First-principles data

compound; space group; system; functional; remark; result
ramsdellite-type TiO₂; -; Ir dopant on a Ti site, substituted fraction x = 1/8; DFT-LDA; -; "net spin moment of the cell 0.997 μB; largest spin moment on one atom 0.573 μB"
Eu1 K1 Na1 O5 Ta1; P4/nmm, No. 129; -; r2SCAN meta-GGA; -; "rms displacement along one axis at 298 K (K) 0.158 Å; rms displacement along one axis at 298 K (Na) 0.092 Å; rms displacement along one axis at 298 K (Eu) 0.074 Å; rms displacement along one axis at 298 K (Ta) 0.069 Å; rms displacement along one axis at 298 K (O) 0.100 Å"
Au2Ga; Cmc21; -; r2SCAN meta-GGA; -; "shear modulus 27 GPa; Young's modulus 75 GPa"
Ba1 Ir1 La2 O8; P2/m, No. 10; -; r2SCAN meta-GGA; -; "mean Bader basin volume (Ba) 22.4 Å³; mean Bader basin volume (La) 17.2 Å³; mean Bader basin volume (Ir) 10.5 Å³; mean Bader basin volume (O) 12.1 Å³"
O9 P3 Ru1; P-1, No. 2; -; r2SCAN meta-GGA; -; calculated band gap 0.85 eV
TiRe; Pm-3m; -; r2SCAN meta-GGA; metallic, and in good metals electrons carry most of the heat; "electronic thermal conductivity by Wiedemann Franz at 300 K 110 W/(m K); bulk over shear modulus 3.04; longitudinal sound speed 5.17 km/s; transverse sound speed 2.47 km/s; mean sound speed 2.78 km/s; Debye temperature 336 K; minimum lattice thermal conductivity 0.93 W/(m K)"
AlSb(001) contacted by TaSi₂; -; -; r²SCAN with HSE06 band edges; "this method failed a lab check: a barrier's change between two contacts on one III–V crystal; this method failed a lab check: a barrier's change between two nitrides or other such compounds on Si or Ge"; "electron barrier 0.98 eV; hole barrier 0.59 eV"
Re-Fe-Ga compound Re₃Fe₃Ga₂; Pmmm, No. 47; -; r2SCAN meta-GGA; -; "density of states within about 0.4 eV of the Fermi level 0.651 states/eV per atom; spin polarisation near the Fermi level -7.32 %; largest spin moment on one atom 2.875 μB"
In1 O4 Sb1; P2₁/c, No. 14; Cl dopant on an O site, 4e site, x = 0.17, y = 0.17, z = 0.37, in the growth limit that most favours the defect; r²SCAN with HSE06 band edges; further charges may be stable; formation energy with Fermi level in mid gap 1.09 eV
Fe-Rh-Pt compound Fe₃Rh₁₂Pt; P4/mmm, No. 123; -; r2SCAN meta-GGA; -; "mean Bader charge (Fe) 0.78 e; mean Bader charge (Rh) -0.17 e; mean Bader charge (Pt) -0.30 e"
lithium calcium thorium telluride Li₂CaThTe₄; P2/m, No. 10; -; r²SCAN+rVV10 shifted to the HSE06 gap; -; "calculated onset above band gap 0.87 eV; onset of direct absorption at 10 per μm 2.71 eV; direct absorption at 589 nm 0.27 per μm; efficiency of an ideal solar cell 0.5 μm thick by direct absorption 11.3 %"
N12 P6 Se1 Zn4; I-43m, No. 217; electrons as charge carriers; HSE06+SOC; -; "highest power factor over relaxation time (300 K) 6.7 ×10¹⁰ W/(m K² s); highest power factor over relaxation time (600 K) 21 ×10¹⁰ W/(m K² s); highest power factor over relaxation time (900 K) 36 ×10¹⁰ W/(m K² s)"
sodium lithium tin oxide Na₂Li₂SnO₄; C2/m, No. 12; uniaxial [100] strain of +3%, laterally clamped; r2SCAN meta-GGA; -; static dielectric constant 7.4
rubidium lithium lead oxide Rb₂Li₁₄Pb₃O₁₄; Immm, No. 71; Ce dopant on a Pb site, 4i Wyckoff site with reduced coordinates (0, 0, 0.23); r²SCAN with HSE06 band edges; -; "unpaired electrons (charge +1) 1; unpaired electrons (charge 0) 0.00"
O6 Sb1 Sc1 Sr2; I4/m, No. 87; -; r2SCAN meta-GGA; -; "electrons per atom (filled shells, O 2p) 5.2; band centre from the valence band top (filled shells, O 2p) -1.84 eV"
Y-Ag-Zn compound YAgZn₂; Cmcm, No. 63; -; r2SCAN meta-GGA; -; formation energy -0.33 eV per atom
BaSrZn2O2Se2; P3m1; Zn vacancy, site 1c at 2/3 1/3 0.77; HSE06 hybrid DFT; -; "transition level above valence band (0/-2) 1.50 eV; transition level below conduction band (0/-2) 1.63 eV"
Ti2MoGe2; P4/mbm; -; r2SCAN meta-GGA; -; "shear modulus 87 GPa; Young's modulus 223 GPa"
scandium nickel phosphide ScNi₅P₂; Immm, No. 71; -; r2SCAN meta-GGA; -; "states at the Fermi level per eV per atom of its element (Sc 3d) 0.51; states at the Fermi level per eV per atom of its element (Ni 3d) 0.73; states at the Fermi level per eV per atom of its element (P 3p) 0.36"
Hf-Ti-Zn compound HfTi₂Zn₃; P-3m1, No. 164; -; r2SCAN meta-GGA; -; formation energy -0.22 eV per atom
thallium copper selenide TlCuSe; P4/nmm, No. 129; (100) slab, TlCuSe termination above TlCuSe; r²SCAN+rVV10; -; "outer atoms move out from slab middle (Tl) 0.33 Å; outer atoms move out from slab middle (Cu) -0.67 Å; outer atoms move out from slab middle (Se) 0.14 Å"
Ba1 Bi1 O6 Sb1 Sr1; R3, No. 146; electrons as charge carriers; HSE06+SOC; -; "Seebeck coefficient at 600 K (doping 1e+18 per cm³) -592 μV/K; Seebeck coefficient at 600 K (doping 1e+19 per cm³) -395 μV/K; Seebeck coefficient at 600 K (doping 1e+20 per cm³) -210 μV/K; Seebeck coefficient at 600 K (doping 1e+21 per cm³) -87 μV/K"
Br6 Cs1 Ge1 Sb1; P312, No. 149; -; r²SCAN+rVV10; -; distance to the next valence band 0.09 eV
copper hafnium antimonide CuHf₂Sb₃; P-4m2, No. 115; -; r2SCAN meta-GGA; -; formation energy -0.40 eV per atom